Computed values

| Compound | Space group | Functional | Refractive index at long wavelengths | Electronic permittivity | Refractive index at 589 nm | Birefringence at long wavelengths | Birefringence at 589 nm | Abbe number |
|---|---|---|---|---|---|---|---|---|
| K₂HgF₄ | Fdd2 | r2SCAN shifted to the HSE06 gap | 1.58 | 2.49 | 1.60 | 0.052 | 0.056 | 44 |